Computed values

With DFT-r2SCAN, we obtain for orthorhombic Y3Ga3Si2 (Cmcm, orthorhombic) a product of resistivity and electron mean free path along the least favourable axis of 26.8 ×10⁻¹⁶ Ω m².
Calculations on tetragonal Pt5PbSi (P4/mmm, tetragonal) with PBEsol with spin–orbit coupling yield a bulk resistivity at room temperature of 33.0 uOhm cm.